| Crystal | Space group | System | Method | Magnetic moment [μB/atom] |
|---|---|---|---|---|
| Ac10N9H | P4/m | - | r2SCAN+rVV10 | 0.0 |
| Ba2Mn2Sb2O | P6_3/mmc | - | r2SCAN+rVV10 | 0.0 |
| Ag2Mn(BO3)2 | R-3 | - | r2SCAN+U | 0.0 |
| ZnInAlSe4 | I-4 | - | r2SCAN+rVV10 | 0.0 |
| B2 NiMn | - | -0.5% biaxial strain in the (001) plane | PBEsol | 2.1 |
| FeCo2Ni2Pt | Amm2 | Amm2 order with 57% unlike pairs | OFR2 | 1.3 |
| CuMg2(AsO4)2 | P-1 | - | r²SCAN | 0.0 |
| SrLaAlVO6 | I-4m2 | - | r2SCAN+U | 0.0 |